Computed values

Compound, Symmetry, System, Method, "Single-grain lattice thermal conductivity κ_l (a axis, 100 nm grain) [W/mK]", κ_L along b in a single 100 nm grain [W/mK], Lattice thermal conductivity along the c axis within a single 100 nm grain [W/mK]
TiVO4, Cm, at a temperature of 600 K, r2SCAN+U, 3.3, 5.6, 6.2
La2MgS4, Pnma, at a temperature of 300 K, r2SCAN+rVV10, 1.1, 2.1, 1.6